SnCa4SiO8 (space group Cmmm, No. 65) was studied in mBEEF, where its unit cell volume equals 341.9 Å³ and its number of formula units Z equals 2.
AuIn2Sn (space group P-6m2) was studied in vdW-DF-cx, where its unit cell volume equals 95.71 Å³ and its number of atoms in the cell equals 4.